## IrRh2In3 [Cmmm], (010) surface, 19.7 Å thick layer
PBEsol results
vacuum work function: 4.74 eV

## YIr2P2 [P4/nmm], (100) surface, 8.2 Å thick layer
PBEsol results
vacuum work function: 4.29 eV

## Cd5ZnO6 [C2/m], (010) surface, 14.7 Å thick layer
r2SCAN+D3(BJ)-ATM results
vacuum work function: 4.72 eV

## MnIr2 [Cm], (001) surface, top layer Ir, then Mn
r2SCAN results
vacuum work function: 4.86 eV